Q: What does DFT-r2SCAN give for LaSr2SbO6 (#148)?
A: The electron Frohlich coupling is 2.32, the electron polaron binding is 134 meV, the electron polaron mass is 0.72 m_e, the hole Frohlich coupling is 5.89 and the mean longitudinal polar phonon is 56 meV.